Crystal & Symmetry & Functional & Result \\
\hline
orthorhombic RbSb & P2$_1$2$_1$2$_1$ & optB88-vdW & unit cell volume (16 atoms) 676.5 Å³ \\
orthorhombic ZrGeSb & Pnma & r2SCAN & cell volume V (Z = 4) 256.7 Å³ \\
rhombohedral Sb$_2$B$_3$N$_5$ & R3m & PBEsol & cell volume (hexagonal axes) 283.3 Å³; number of atoms in the cell 30 \\
hexagonal Al$_3$La$_4$BaSi$_7$ & P-6m2 & PBEsol & volume of the unit cell (Z = 1) 337.3 Å³; volume per atom 22.49 Å³ \\
Sn2SbO6 & P3 & r²SCAN+rVV10 & volume of the unit cell (Z = 2) 225.7 Å³ \\
monoclinic HgCu$_2$GeTe$_3$S & Cm & r²SCAN+rVV10 & conventional cell volume 413.6 Å³; number of atoms in the cell 16 \\
monoclinic CaCrO$_5$As & C2/c & r²SCAN+U & conventional cell volume (Z = 4) 381.1 Å³ \\
trigonal La$_2$S$_3$ (dilanthanum trisulfide) & P-3m1 & LDA & unit-cell volume 124.5 Å³; number of formula units Z 1 \\
orthorhombic Ni$_3$Na$_2$O$_4$ & Immm & PBEsol & cell volume V (Z = 2) 183.6 Å³ \\
perovskite bismuth indate & Pna2$_1$ & r²SCANh & unit cell volume (20 atoms) 281.0 Å³ \\
ullmannite (nickel antimonide sulfide) & - & r2SCAN & unit cell volume (12 atoms) 208.9 Å³; volume per atom 17.41 Å³ \\
monoclinic CdCa$_2$I$_5$Br & Cm & HSE06+D3(BJ) & unit cell volume (18 atoms) 645.5 Å³ \\
Ti2Ag5B2 & P-3m1 & r2SCAN & volume of the unit cell (18 atoms) 263.3 Å³; volume per atom 14.63 Å³ \\
Mg3SbP & Pba2 & HSE06+D3 & unit cell volume 1912 Å³; number of atoms in the cell 80 \\
monoclinic UPb$_2$Rb$_3$Se$_6$ & C2/m & r²SCAN+rVV10 & unit-cell volume 770.9 Å³; number of formula units Z 2 \\
Bi12GeO20 & I23 & HSE06+D3 & cell volume V (Z = 2) 1011 Å³ \\